DFT results

NaPtPaSe3 in #63
functional: r²SCAN
unit cell volume (Z = 4): 574.8 Å³

BaNi2Sn2O7 in #139
functional: PBEsol
remark: not the ground state
unit cell volume (24 atoms): 289.9 Å³
volume per atom: 12.08 Å³